First-principles data

According to DFT-PBEsol, CaSe2 [C2/c] has a cell volume (Z = 4) of 298.8 Å³ and a volume per atom of 24.90 Å³.

According to DFT-PBEsol, Ni<sub>4</sub>HfS<sub>4</sub> [I-42m] has a unit-cell volume (Z = 2) of 288.6 Å³.

According to DFT-PBEsol, GaMnIr<sub>2</sub> [P4/mmm] has a volume of the conventional unit cell of 54.53 Å³ and a number of atoms in the cell of 4.

According to BEEF-vdW, scheelite calcium tungstate has a cell volume V of 330.5 Å³ and a number of atoms in the cell of 24.

At the r2SCAN+D4 level, tsumoite (bismuth monotelluride) shows a unit cell volume of 423.7 Å³ and a number of atoms in the cell of 12.

According to vdW-DF2, SnSr<sub>3</sub>O<sub>4</sub> [Amm2] has a unit cell volume of 294.8 Å³, a number of atoms in the cell of 16 and a volume per atom of 18.42 Å³.

At the r2SCAN+rVV10 level, AlNbIrTe5 [P21/m] shows a cell volume of 445.4 Å³ and a number of formula units Z of 2.

At the r2SCAN+rVV10 level, Pb<sub>2</sub>GeTeSe<sub>2</sub> [P3m1] shows a cell volume (Z = 1) of 170.4 Å³.

At the DFT-r2SCAN level, Co<sub>2</sub>Cd<sub>4</sub>TlLi<sub>2</sub>NaS<sub>8</sub> [P-3m1] shows a unit cell volume (18 atoms) of 395.6 Å³ and a volume per atom of 21.98 Å³.

At the MACE-MPA-0 (machine-learned potential) level, Re3O4 [R-3m] shows a cell volume (hexagonal axes, Z = 6) of 438.5 Å³ and a volume per atom of 10.44 Å³.

At the DFT-r2SCAN level, pyrite-type copper disulfide shows a cell volume V of 193.5 Å³ and a number of formula units Z of 4.

At the DFT-PBEsol level, Sr3HfTi2O9 [P-3m1] shows a conventional cell volume (15 atoms) of 186.6 Å³ and a volume per atom of 12.44 Å³.

According to PET-MAD-S 1.6 (machine-learned potential), NaCa3Ta4N8 [R-3m] has a unit cell volume (hexagonal axes, 48 atoms) of 575.4 Å³.

At the DFT-HSE06 level, GaB<sub>4</sub>AsP<sub>3</sub>Sb [P1] shows a unit-cell volume (10 atoms) of 145.8 Å³.

At the DFT-HSE06 level, WMo2O6 [P42/mnm] shows a conventional cell volume of 207.2 Å³, a number of atoms in the cell of 18 and a volume per atom of 11.51 Å³.

According to PBEsol+D3, Li2BaSiSe4 [I-42m] has a cell volume of 383.1 Å³ and a number of atoms in the cell of 16.